First-principles data

Within r²SCAN shifted to the HSE06 gap, K2Po(OH)6 in R-3 is found to have a direct absorption onset at α = 1 μm⁻¹ of 4.50 eV, a calculated absorption onset relative to the band gap of 0.15 eV, a direct absorption onset at α = 10 μm⁻¹ of 4.83 eV, an α at 589 nm (direct transitions only) of 0.00 per μm and a maximum theoretical PV efficiency for a 0.5-micrometer-thick absorber (direct absorption only) of 0.0 %.
Within r²SCAN + spin-orbit coupling, AgVTeO6 in P-31c (remark: The undoped crystal's own electrons and holes change the coefficient by 10 μV/K or more up to 10¹⁹ per cm³ at 300 K, up to 10²⁰ at 600 K and up to 10²¹ at 900 K, and the second set's often at heavier doping and lower temperature too. Those values, of which some even have their sign reversed, hang on the gap, and on giving electrons and holes the same relaxation time. r2SCAN usually makes a gap too narrow. HSE06 gives these bands a gap of 1.08 eV) is found to have an intrinsic σ/τ at 300 K of 0.20 ×10¹⁸ per Ω m s, an intrinsic σ/τ at 600 K of 2.1 ×10¹⁸ per Ω m s and an intrinsic σ/τ at 900 K of 5.4 ×10¹⁸ per Ω m s.
Within r²SCAN+rVV10, TmPm₂Cs₃Te₆ in C2/m, #12 is found to have a shortest Tm–Te distance of 3.07 angstrom, a shortest Pm–Te distance of 3.16 angstrom and a shortest Cs–Te distance of 3.76 angstrom.
CoTaSi₂ in Pbam, #55 was studied in r2SCAN, where its formation enthalpy equals -0.5 eV per atom.